formula, symmetry, system, functional, remark, result
monoclinic CdZnTe2, "Cm, monoclinic", H interstitial, r2SCAN+rVV10 with HSE06 band edges, -, E(+1/-1) - E_VBM 0.83 eV; E_CBM - E(+1/-1) 1.01 eV
tetragonal BaAl2Te4, "P4/nbm, tetragonal", "Te antisite on the Al site, Wyckoff 2d, x = 0.75, y = 0.25, z = 0.5", DD-RSH-CAM, -, E(+2/+1) - E_VBM 0.25 eV; E_CBM - E(+2/+1) 2.36 eV; E(+1/0) - E_VBM 1.25 eV; E_CBM - E(+1/0) 1.35 eV; E(0/-1) - E_VBM 1.66 eV; E_CBM - E(0/-1) 0.95 eV
SrTiO3 glass, -, "vacancy on the O site, site-to-site average", HSE06, this method failed its lab check; a learned potential made the glass, E(+2/+1) - E_VBM 3.71 eV; E_CBM - E(+2/+1) 1.10 eV
eulytine-type Bi4Ge3O12, -, vacancy on the O sublattice, HSE06, further charges may be stable, E(+2/0) - E_VBM 2.03 eV; E_CBM - E(+2/0) 2.93 eV
InGaZnO4 glass, -, "As substitutional on Ga, site-to-site average", HSE06, this method failed its lab check; a learned potential made the glass, E(+1/0) - E_VBM 1.50 eV; E_CBM - E(+1/0) 1.25 eV; E(+2/0) - E_VBM 2.37 eV; E_CBM - E(+2/0) 0.32 eV
tetragonal BaMgO2, "P4/nmm, tetragonal", "vacancy on the O sublattice, 2a (0.75, 0.25, 0)", r2SCAN with HSE06 band edges, further charges may be stable, E(+2/+1) - E_VBM 2.92 eV; E_CBM - E(+2/+1) 1.27 eV; E(+1/0) - E_VBM 3.60 eV; E_CBM - E(+1/0) 0.59 eV
zincblende ZnTe, -, I substitutional on Te, r2SCAN+rVV10 with HSE06 band edges, -, E(+1/0) - E_VBM 2.30 eV; E_CBM - E(+1/0) 0.02 eV
tetragonal Cd2SnSiP4, "I-4, tetragonal", As substitutional on Si, r2SCAN with HSE06 band edges, -, E(+1/0) - E_VBM 1.36 eV; E_CBM - E(+1/0) 0.59 eV; E(0/-1) - E_VBM 1.71 eV; E_CBM - E(0/-1) 0.24 eV
orthorhombic GaAl4Sb5, "Imm2, orthorhombic", Sb antisite on the Ga site, HSE06, -, E(+2/+1) - E_VBM 0.50 eV; E_CBM - E(+2/+1) 1.10 eV; E(+1/0) - E_VBM 0.90 eV; E_CBM - E(+1/0) 0.70 eV
MgBeSn2P4, I-4, "Al on Sn's site, site 2b at 0 0 0.5", r2SCAN with HSE06 band edges, further charges may be stable, E(0/-1) - E_VBM 0.10 eV; E_CBM - E(0/-1) 1.78 eV
ZnSe2O5, Pbcn, interstitial Zn, HSE06, further charges may be stable, E(+2/0) - E_VBM 2.19 eV; E_CBM - E(+2/0) 2.22 eV
ZnO, F-43m, F on O's site, r2SCAN with HSE06 band edges, further charges may be stable, E(+1/0) - E_VBM 2.37 eV; E_CBM - E(+1/0) 0.03 eV
tetragonal AgCuHgSiS4, "I-4, tetragonal", Hg antisite on the Ag site, HSE06, -, E(+1/0) - E_VBM 1.45 eV; E_CBM - E(+1/0) 0.01 eV
α-quartz SiO2, P3221, C on O's site next to interstitial K, r²SCAN, -, E(+1/0) - E_VBM 2.60 eV; E(0/-1) - E_VBM 3.39 eV
cubic diamond (C), -, substitutional Au, r2SCAN with HSE06 band edges, -, E(+2/+1) - E_VBM 0.80 eV; E_CBM - E(+2/+1) 4.50 eV; E(+1/0) - E_VBM 2.19 eV; E_CBM - E(+1/0) 3.11 eV; E(0/-1) - E_VBM 3.29 eV; E_CBM - E(0/-1) 2.02 eV
TiSn3O8, Immm, "Sn vacancy, site 4f at 0.25 0.5 0", HSE06, -, E(+1/0) - E_VBM 1.35 eV; E_CBM - E(+1/0) 2.44 eV; E(0/-1) - E_VBM 1.40 eV; E_CBM - E(0/-1) 2.38 eV
monoclinic GaPoBr, "P21/c, monoclinic", Br antisite on the Po site, DD-RSH-CAM, further charges may be stable, E(+1/-1) - E_VBM 1.83 eV; E_CBM - E(+1/-1) 0.81 eV
tetragonal In2TeSe2, "I41md, tetragonal", Te interstitial, HSE06, -, E(+2/0) - E_VBM 0.47 eV; E_CBM - E(+2/0) 1.73 eV
rhombohedral ZnPdF6, "R-3, rhombohedral", S substitutional on F, r2SCAN with HSE06 band edges, further charges may be stable, E(+2/+1) - E_VBM 1.33 eV; E_CBM - E(+2/+1) 2.53 eV; E(+1/0) - E_VBM 1.84 eV; E_CBM - E(+1/0) 2.03 eV
NH4ScAs2O7, P21/c, "F on O's site, site 4e at 0.15 0.6 0.02", r2SCAN with HSE06 band edges, "The perfect crystal gains by a distortion that a defect or a carrier set off in another calculation, so it is probably unstable at 0 K, and these numbers are for the undistorted form", E(+1/-1) - E_VBM 3.02 eV; E_CBM - E(+1/-1) 2.88 eV
rhombohedral ZnGa4As4S, "R3m, rhombohedral", As antisite on the S site, r2SCAN with HSE06 band edges, -, E(0/-1) - E_VBM 0.04 eV; E_CBM - E(0/-1) 1.39 eV
orthorhombic Sr2TaN3, "Cmc21, orthorhombic", "vacancy on the N sublattice, Wyckoff 8b, (x, y, z) = (0.14, 0.2, 0.53)", DD-RSH-CAM, further charges may be stable, E(+2/+1) - E_VBM 0.89 eV; E_CBM - E(+2/+1) 2.99 eV; E(+1/0) - E_VBM 3.26 eV; E_CBM - E(+1/0) 0.61 eV; E(0/-1) - E_VBM 3.76 eV; E_CBM - E(0/-1) 0.11 eV
hexagonal La3CuGeSe7, "P63, hexagonal", Cu antisite on the La site, HSE06, -, E(-1/-2) - E_VBM 0.81 eV; E_CBM - E(-1/-2) 1.34 eV
kesterite-type Ag2ZnGeS4, -, vacancy on the S sublattice, DD-RSH-CAM, -, E(+2/0) - E_VBM 1.03 eV; E_CBM - E(+2/0) 1.65 eV